First-principles data

Task: estimate the r²SCAN result for HfTiRh in I4mm.
Answer: n(Hf 5d) per atom summed over filled states 3.1, occupied Hf 5d band centre relative to E<sub>F</sub> -2.07 eV, n(Ti 3d) per atom summed over filled states 2.8, occupied Ti 3d band centre relative to E<sub>F</sub> -1.62 eV, n(Rh 4d) per atom summed over filled states 8.3 and occupied Rh 4d band centre relative to E<sub>F</sub> -3.32 eV

Task: estimate the r²SCAN result for Ni<sub>2</sub>Mg<sub>2</sub>H<sub>5</sub> in P4/mmm.
Answer: n(Ni 3d) per atom summed over filled states 9.1, occupied Ni 3d band centre relative to E<sub>F</sub> -2.61 eV, n(H 1s) per atom summed over filled states 1.4 and occupied H 1s band centre relative to E<sub>F</sub> -7.27 eV